Simulation summary

Task: estimate the DFT-r2SCAN result for monoclinic SnGeF$_{6}$ in C2/m, No. 12.
Answer: volume of the unit cell 211.0 Å³ and number of formula units Z 2

Task: estimate the DFT-r2SCAN result for tetragonal Zr$_{3}$ZnAl$_{2}$ in P4/mmm, No. 123.
Answer: unit cell volume 113.5 Å³ and number of formula units Z 1